Calculated properties

In2NAs [#115] | LDA | unit cell volume: 83.02 Å³ | number of atoms in the cell: 4
Heusler MnFe2Al [#225] | SevenNet-l3i5 (machine-learned potential) (remark: not the ground state) | unit cell volume: 183.4 Å³ | number of formula units Z: 4
CoCu2 [#139] | PBE | unit cell volume (Z = 2): 69.80 Å³ | volume per atom: 11.63 Å³
Li4AsF [#36] | r2SCAN | unit cell volume: 315.1 Å³ | number of formula units Z: 4